Calculated properties

formula, symmetry, functional, remark, result, measured
ZnGa2O4, Imma, DFT-r2SCAN, -, energy above hull 57 meV/atom; cohesive energy 4.60 eV/atom; density 6.22 g/cm³, ZnGa2O4 (Fd-3m): density = 6.15 g/cm³
AgCdBr₄, P2/m, r2SCAN+rVV10, -, energy above hull 31 meV/atom; cohesive energy 2.39 eV/atom; density 5.34 g/cm³, -
Hg2CrF8, C2/m, r2SCAN+U+rVV10, -, energy above hull 33 meV/atom; density 6.59 g/cm³; formation energy with spin-orbit coupling -2.044 eV/atom, -
Ba₂SmCu₃O₆, P4/mmm, DFT-r2SCAN, 4f levels left out, energy above hull 0.0 meV/atom; density 6.62 g/cm³; net moment without 4f moments 0.00 μB per formula unit, -
Lu₄Zr₃O₁₂, P-1, DFT-r2SCAN, -, energy above hull 0.0 meV/atom; cohesive energy 7.42 eV/atom; density 8.04 g/cm³, -
C₂H₆O₆P₂Pu, P2₁/c, r2SCAN+rVV10, -, energy above hull 35 meV/atom; cohesive energy 4.93 eV/atom; density 3.65 g/cm³; formation energy with spin-orbit coupling -1.567 eV/atom, -
KGeTe₃, P-1, r2SCAN+rVV10, -, energy above hull 15 meV/atom; cohesive energy 2.97 eV/atom; density 4.63 g/cm³; formation energy with spin-orbit coupling -0.464 eV/atom, -
SnV4O12, C2, DFT-r2SCAN, -, energy above hull 38 meV/atom; cohesive energy 5.63 eV/atom; density 3.41 g/cm³; formation energy with spin-orbit coupling -2.331 eV/atom, -
Rb₂Sn₂Te₃, C2/c, r2SCAN+rVV10, -, energy above hull 57 meV/atom; cohesive energy 3.00 eV/atom; density 4.78 g/cm³; formation energy with spin-orbit coupling -0.691 eV/atom, -
PrGdH₂Br₄, P-6m2, r2SCAN+rVV10, 4f levels left out, energy above hull 6 meV/atom; density 5.46 g/cm³; net moment without the 4f moments of Pr 0.00 μB per formula unit, -
MnH2Br4, P-1, r2SCAN+U+rVV10, -, energy above hull 29 meV/atom; density 3.81 g/cm³, -
Rb2Zn3S4, Ibam, DFT-r2SCAN, -, energy above hull 0.0 meV/atom; cohesive energy 3.13 eV/atom; density 3.81 g/cm³, -